First-principles data

Within r²SCAN, a tin substitutional on zirconium (site 2 of 4) in Zr₄NbC₂N₃ in R3m (with 6.25% tin) is found to have a unit cell dimension a of 3.263 Å, a cell length c of 39.82 Å, a ⟨d_NN⟩ (dopant site, 6-fold coordination) of 2.345 Å and a volume change per atom of 0.410 %.